DFT-r2SCAN gives Al₄Ga₃TlI₁₆ (P2, no. 3) a total magnetic moment per atom of 0.0 Bohr magnetons per atom.

DFT-r2SCAN predicts that Ca2CeTaN4 (P2/m) has a total magnetic moment per atom of 0.0 Bohr magnetons per atom.

r2SCAN+rVV10 predicts that LaOBr (P4/nmm) has a total magnetic moment per atom of 0.0 Bohr magnetons per atom.

TASK gives InFe₆Si (R3̄m, no. 166) (magnetic ordering: ferromagnetic) a total magnetic moment per atom of 1.9 Bohr magnetons per atom.